Computed values

formula & symmetry & functional & remark & result \\
\hline
Pt2CuGa & Pmmm & PBEsol & - & unit cell volume 55.08 Å³; number of formula units Z 1 \\
Cs1 Pb5 Rh2 Tl1 & Cmmm, No. 65 & PBE & - & unit cell volume 1126 Å³; number of atoms in the cell 36 \\
Ge1 Hf1 N2 & P4/mmm, No. 123 & PBEsol & - & unit cell volume 46.15 Å³; number of atoms in the cell 4; volume per atom 11.54 Å³ \\
C3 Nb1 Ta1 W1 & Fmm2, No. 42 & HSE06 & - & unit cell volume (Z = 4) 258.0 Å³; volume per atom 10.75 Å³ \\
Hf2 Nb1 O8 Ti1 & P-42m, No. 111 & MACE-MPA-0 (machine-learned potential) & - & unit cell volume 130.1 Å³; number of formula units Z 1 \\
In3GaAsSb3 & Pm & r²SCAN & - & unit cell volume 254.6 Å³; number of atoms in the cell 8 \\
Cr1 Mn1 Mo1 O6 & P42nm, No. 102 & r²SCAN & - & unit cell volume 181.6 Å³; number of atoms in the cell 18; volume per atom 10.09 Å³ \\
Ca2 Ga4 Ni5 & Fmmm, No. 69 & r²SCAN & - & unit cell volume 703.6 Å³; number of atoms in the cell 44 \\
Ho3 Ni6 Si2 & Im-3m, No. 229 & r²SCAN & - & unit cell volume 652.1 Å³; number of atoms in the cell 44 \\
Pb5 Se6 Sr1 & C2/m, No. 12 & PET-OMat-S (machine-learned potential) & - & unit cell volume 726.3 Å³; number of atoms in the cell 24 \\
KLaZr2O6 & Pmm2 & MACE-MPA-0 (machine-learned potential) & - & unit cell volume 147.5 Å³; number of atoms in the cell 10; volume per atom 14.75 Å³ \\
wurtzite BP & P63mc & r²SCAN & - & unit cell volume (Z = 2) 46.69 Å³ \\
ordered Ga0.2Al0.8P & Cmc21, No. 36 & r2SCAN+rVV10 & - & unit cell volume 814.0 Å³; number of atoms in the cell 40 \\
Am1 Cu2 La3 O8 & P4mm, No. 99 & r2SCAN+U & - & unit cell volume 196.1 Å³; number of atoms in the cell 14; volume per atom 14.01 Å³ \\
Co1 Li2 O4 Sn1 & P2/m, No. 10 & HSE06 & - & unit cell volume (Z = 1) 79.12 Å³; volume per atom 9.890 Å³ \\
C1 Si1 & P3m1, No. 156 & r²SCAN & - & unit cell volume 670.1 Å³; number of atoms in the cell 64 \\
Ga2 La1 Mg1 Ni2 & P-3m1, No. 164 & r2SCAN+rVV10 & - & unit cell volume 106.8 Å³; number of formula units Z 1 \\
Cd2 Ga1 In3 O8 & R-3m, No. 166 & PBEsol & - & unit cell volume (hexagonal axes) 558.7 Å³; number of formula units Z 3 \\
Cs2 Hg6 Te7 & P42nm, No. 102 & r2SCAN+rVV10 & - & unit cell volume 1130 Å³; number of atoms in the cell 30; volume per atom 37.68 Å³ \\
Au1 B1 O2 & Cc, No. 9 & r²SCAN & doubtful: two programs disagree under PBEsol & unit cell volume 230.2 Å³; number of formula units Z 4 \\
Al4 Bi4 Sc1 & Pm, No. 6 & r2SCAN+rVV10 & - & unit cell volume 1837 Å³; number of formula units Z 8 \\
MoCrSn4 & P6222 & PBE & - & unit cell volume (18 atoms) 370.6 Å³ \\
C3 Hf2 In3 Nb4 & C2/c, No. 15 & r²SCAN & - & unit cell volume (Z = 4) 781.4 Å³; volume per atom 16.28 Å³ \\
Ga1 Sc2 Sn3 & I41/amd, No. 141 & MACE-MPA-0 (machine-learned potential) & - & unit cell volume (24 atoms) 539.5 Å³ \\
Al1 Lu1 O3 & P63/mmc, No. 194 & PBE & - & unit cell volume 116.0 Å³; number of formula units Z 2 \\
tetragonal SrSnO3 & - & r²SCAN & - & unit cell volume 266.3 Å³; number of formula units Z 4 \\
Ni3 V1 & P63/mmc, No. 194 & mBEEF & - & unit cell volume (8 atoms) 86.34 Å³; volume per atom 10.79 Å³ \\
Al2 Co1 & I41/amd, No. 141 & SG4 & - & unit cell volume (Z = 4) 163.6 Å³; volume per atom 13.63 Å³ \\
BiSbSe3 & Pnma & PET-OMat-S (machine-learned potential) & - & unit cell volume 601.0 Å³; number of formula units Z 4 \\
Au1 Cs1 Mg1 Se2 & P2/c, No. 13 & SevenNet-l3i5 (machine-learned potential) & - & unit cell volume 315.2 Å³; number of atoms in the cell 10 \\
antifluorite Mg2Sn & Fm-3m, No. 225 & r²SCAN & - & unit cell volume 309.0 Å³; number of atoms in the cell 12 \\
Au1 Pt6 Sb1 & Fm-3m, No. 225 & SG4 & - & unit cell volume 505.7 Å³; number of atoms in the cell 32; volume per atom 15.80 Å³ \\